Calculated properties

Task: estimate the r²SCAN result for BaCa₂Ag [No. 123].
Answer: nearest-neighbour Ca–Ag distance 3.23 Å and minimum Ba–Ba interatomic distance 3.82 Å

Q: What does r²SCAN give for TiTaMoAl [P4mm]?
A: The nearest-neighbour Ti–Mo distance is 2.73 Å, the nearest-neighbour Ta–Mo distance is 2.74 Å and the nearest-neighbour Ti–Al distance is 2.80 Å.

Q: What does r²SCAN give for Y₂Ni₆Ga [No. 12]?
A: The nearest-neighbour Ni–Ga distance is 2.39 Å, the minimum Ni–Ni interatomic distance is 2.40 Å and the nearest-neighbour Y–Ni distance is 2.75 Å.

Task: estimate the r²SCAN result for LaY₂Mg₃ [No. 123].
Answer: nearest-neighbour Y–Mg distance 3.29 Å and nearest-neighbour La–Mg distance 3.46 Å

Task: estimate the r2SCAN+rVV10 result for Ba₃NSe [No. 15].
Answer: nearest-neighbour Ba–N distance 2.57 Å and nearest-neighbour Ba–Se distance 3.22 Å

Q: What does r2SCAN+rVV10 give for LiH6I [Immm]?
A: The minimum H–H interatomic distance is 0.75 Å, the nearest-neighbour Li–H distance is 2.15 Å and the nearest-neighbour Li–I distance is 2.68 Å.

Task: estimate the r2SCAN+rVV10 result for RbBiHgTe₃ [No. 63].
Answer: nearest-neighbour Hg–Te distance 2.81 Å, nearest-neighbour Bi–Te distance 3.15 Å and nearest-neighbour Rb–Te distance 3.68 Å

Task: estimate the r²SCAN result for Sr₂MnPd₃As₄ [No. 115].
Answer: nearest-neighbour Pd–As distance 2.53 Å, nearest-neighbour Mn–As distance 2.61 Å and nearest-neighbour Sr–As distance 3.35 Å

Q: What does r²SCAN give for Ti4FeSb2 [I4/mcm]?
A: The minimum Fe–Fe interatomic distance is 2.41 Å, the nearest-neighbour Ti–Fe distance is 2.56 Å and the nearest-neighbour Ti–Sb distance is 2.85 Å.

Q: What does r2SCAN+rVV10 give for aluminum monotelluride (AlTe) [No. 12]?
A: The minimum Al–Al interatomic distance is 2.54 Å and the nearest-neighbour Al–Te distance is 2.66 Å.

Task: estimate the r²SCAN result for MnIr₃Ga₂ [No. 65].
Answer: nearest-neighbour Ir–Ga distance 2.58 Å and nearest-neighbour Mn–Ir distance 2.64 Å

Q: What does r²SCAN give for ordered In₁.₅Al₀.₅F₃ [No. 69]?
A: The nearest-neighbour Al–F distance is 1.81 Å and the nearest-neighbour In–F distance is 2.62 Å.

Task: estimate the r²SCAN result for Mg₃ZnIn₃ [No. 65].
Answer: nearest-neighbour Mg–Zn distance 2.85 Å, nearest-neighbour Zn–In distance 2.90 Å and nearest-neighbour Mg–In distance 2.98 Å

Q: What does r²SCAN give for TaTeO₅ [No. 1]?
A: The nearest-neighbour Ta–O distance is 1.83 Å and the nearest-neighbour Te–O distance is 1.87 Å.

Q: What does r²SCAN give for Sc₆MoAs₂ [No. 189]?
A: The nearest-neighbour Sc–Mo distance is 2.70 Å and the nearest-neighbour Sc–As distance is 2.81 Å.

Task: estimate the r²SCAN result for MnFe₂Pd₆ [No. 12].
Answer: nearest-neighbour Mn–Pd distance 2.58 Å and nearest-neighbour Fe–Pd distance 2.63 Å